DFT results

KIn<sub>5</sub>I<sub>6</sub> (#12); r²SCAN+rVV10; average Bader charge of K 0.82 e; average Bader charge of In 0.63 e; average Bader charge of I -0.66 e